Simulation summary

Co4MnNb [F-43m] by GGA-PBEsol -> current weighted mean free path at 300 K 5.2 nm, currents spin polarisation towards the majority 62 %